First-principles data

With DFT-r2SCAN, we obtain for Ba2Nb2TeO10 [Pbca] a magnetic moment of 0.00 μB/formula unit.

With r2SCAN+rVV10, we obtain for Mg3AsP [P3m1] a magnetic moment of 0.00 μB/formula unit.

Calculations on Ni3CdN [Pm-3m] with DFT-r2SCAN yield a magnetic moment of 0.00 μB/formula unit.

With DFT-r2SCAN, we obtain for ScB3C3 [P6_3/mcm] a magnetic moment of 0.00 μB/formula unit.